Calculated properties

Within r2SCAN meta-GGA, NdGeH (space group Cmcm) is found to have a cell volume V of 207.6 Å³ and a number of atoms in the cell of 12.

ThSi2-type YSi$_{2}$ was studied in PET-OMat-S (machine-learned potential), where its unit cell volume equals 231.4 Å³ and its number of formula units Z equals 4.

Within r2SCAN meta-GGA, LiO3 (space group P42/ncm) is found to have a volume of the conventional unit cell of 215.4 Å³ and a number of atoms in the cell of 16.

Within GGA-PBEsol, SnZnSi2O6 (space group C2/c) is found to have a unit cell volume (40 atoms) of 536.0 Å³.

Ga4AlN2As3 (space group R3m) was studied in GGA-PBEsol, where its cell volume (hexagonal axes) equals 528.3 Å³, its number of atoms in the cell equals 30 and its volume per atom equals 17.61 Å³.

Within PET-OMat-S (machine-learned potential), intermetallic TiFePt$_{2}$ (space group I4/mmm, no. 139) is found to have a unit-cell volume (Z = 2) of 115.9 Å³.

ε-Ti$_{2}$N was studied in DFT-LDA, where its unit cell volume (Z = 2) equals 70.78 Å³.

Within r2SCAN meta-GGA, Sc$_{3}$Ni$_{4}$B$_{4}$C$_{3}$ (space group I4/mmm, no. 139) is found to have a unit cell volume of 289.5 Å³ and a number of atoms in the cell of 28.

Within r2SCAN meta-GGA, intermetallic PdCuSn (space group P4/nmm, no. 129) is found to have a volume of the unit cell (6 atoms) of 100.2 Å³.

intermetallic MnFe$_{2}$Co$_{3}$ (space group P$\bar{3}$m1, no. 164) was studied in r2SCAN meta-GGA, where its conventional cell volume (6 atoms) equals 68.94 Å³.

TaZrCN (space group R3m, no. 160) was studied in r2SCAN meta-GGA, where its unit cell volume (hexagonal axes) equals 139.9 Å³ and its number of formula units Z equals 3.

Within r²SCAN+SOC, TaTiC$_{2}$ (tantalum titanium carbide) (space group P$\bar{6}$m2, no. 187) is found to have a unit cell volume (Z = 1) of 50.18 Å³.